compound	space group	method	result
Ti3CuAg2S8	R-3m	DFT-r2SCAN	unit cell volume (hexagonal axes) 814.0 Å³; number of formula units Z 3
Mo2Te3S	Cm	rVV10	unit cell volume 593.9 Å³; number of formula units Z 4
chalcopyrite CuGaS2	I-42d	PET-OMAD-S (machine-learned potential)	unit cell volume (16 atoms) 292.3 Å³
vacancy-ordered double perovskite Rb2TeCl6	Fm-3m	DFT-PBEsol	unit cell volume (Z = 4) 1062 Å³
scandium gallium nitride ScGa3N4	Cm	DFT (LDA)	unit cell volume 193.0 Å³; number of formula units Z 2
calcium vanadium oxide Ca2V2O7	P-1	PBE+U	unit cell volume (22 atoms) 304.0 Å³
strontium carbide SrC2	C2/m	DFT-HSE06	unit cell volume (12 atoms) 232.1 Å³
Bi2O3	R-3c	PET-OMat-S+D3(BJ) (machine-learned potential)	unit cell volume (hexagonal axes, Z = 6) 481.9 Å³